Calculated properties

r2SCAN+rVV10 gives Cs2MgI3Br (Immm) a hole mass (along b) of 2.8 m_e, a hole mass (along c) of 5.5 m_e and a hole mass (along a) of 12 m_e.
r2SCAN meta-GGA gives RhIr (P4/mmm) a field gradient Vzz (Rh) of -0.53 ×10²¹ V/m² and a field gradient's asymmetry (Rh) of 0.00.